Calculated properties

Ba$_{5}$PdN [C2/c, No. 15]
functional: r2SCAN
field gradient Vzz (N): 0.60 ×10²¹ V/m²
field gradient's asymmetry (N): 0.64
quadrupole coupling size (N): 0.294 MHz
highest NQR line (N): 0.267 MHz

BaAc2Tl3 [P4/mmm]
functional: r2SCAN
field gradient Vzz (Ba): -3.28 ×10²¹ V/m²
field gradient's asymmetry (Ba): 0.00
quadrupole coupling size (Ba): 18.7 MHz
highest NQR line (Ba): 9.36 MHz
field gradient Vzz (Ac): 5.53 ×10²¹ V/m²
field gradient's asymmetry (Ac): 0.00

K$_{2}$Na$_{2}$SeS [P4mm, No. 99]
functional: r²SCAN+rVV10
field gradient Vzz (S): 0.093 ×10²¹ V/m²
field gradient's asymmetry (S): 0.00
quadrupole coupling size (S): 0.156 MHz
highest NQR line (S): 0.078 MHz

Pd$_{4}$AgAu$_{3}$ [P2/m, No. 10]
functional: r2SCAN
field gradient Vzz (Ag): -2.10 ×10²¹ V/m²
field gradient's asymmetry (Ag): 0.96